* NiFeGaO₄ [P4₁22, tetragonal]: HSE06 largest unsigned sphere-projected magnetic moment among iron sites 4.04 μB, largest unsigned sphere-projected magnetic moment among nickel sites 1.71 μB, largest unsigned sphere-projected magnetic moment among oxygen sites 0.20 μB
* BaCa₂PtO₅ [Immm, orthorhombic]: r2SCAN electric field gradient Vzz at Ba 13.6 ×10²¹ V/m², EFG asymmetry parameter η at the Ba site 0.14, Ba NQCC (absolute value) 77.4 MHz, maximum barium nuclear quadrupole resonance (NQR) frequency 38.8 MHz, electric field gradient Vzz at Ca -2.14 ×10²¹ V/m², EFG asymmetry parameter η at the Ca site 0.66
* T2-MgAl₂C₂ [P3̄m1, trigonal]: HSE06 calculated bandgap energy 2.51 eV
* InNb₃O₉ [P2₁, monoclinic]: HSE06 κ_lat (a axis, 300 K, HSE06 BTE) 1.49 W/(m K), lattice thermal conductivity along the b axis at 300 K from the Boltzmann transport equation with HSE06 1.75 W/(m K), c-axis κl at T = 300 K obtained by solving the BTE at the HSE06 level 1.62 W/(m K), MFP below which phonons contribute 50% of κ_lat at 300 K (HSE06, BTE) 1.8 nm, average lattice thermal conductivity without isotope scattering at 300 K from the Boltzmann transport equation using HSE06 1.62 W/(m K), τ_4ph⁻¹/τ_tot⁻¹ for heat-carrying phonons at T = 300 K (HSE06, Boltzmann equation) 15.5 %
* NiAl₃SiN₅ [P4̄2m, tetragonal]: PET-MAD, harmonic, on a structure that the potential relaxed and DFT didn't MLIP-predicted lowest ω_opt(Γ) (< 0 if imaginary) 38 1/cm, ML-potential frequency of the top Gamma-point phonon excluding the LO shift 912 1/cm, minimum phonon frequency over cell-doubling q-points with a machine-learned interatomic potential (negative values denote imaginary frequencies) 18 1/cm, wavenumber of the largest imaginary mode from a machine-learned force field (written as negative, 0 if absent) 0 1/cm, MLIP maximum phonon frequency 912 1/cm, average phonon frequency from a machine-learning interatomic potential 527 1/cm
* silicon(IV) sulfide [P3₂21, trigonal], at 4.5 GPa: HSE06 calculated minimum direct energy gap 3.340 eV
* Nb₃In [P4/mmm, tetragonal]: PBEsol+DMFT largest paramagnetic-state d-shell local moment at long times 0.089 μB, largest instantaneous d-shell magnetic moment 1.760 μB, quasiparticle mass enhancement factor m*/mb 1.106
* RbAcSeS [R3m, rhombohedral]: r2SCAN+rVV10 electric field gradient Vzz at Se 0.71 ×10²¹ V/m², EFG asymmetry parameter η at the Se site 0.00, electric field gradient Vzz at S 0.36 ×10²¹ V/m², EFG asymmetry parameter η at the S site 0.00, S NQCC (absolute value) 0.604 MHz, maximum sulfur nuclear quadrupole resonance (NQR) frequency 0.302 MHz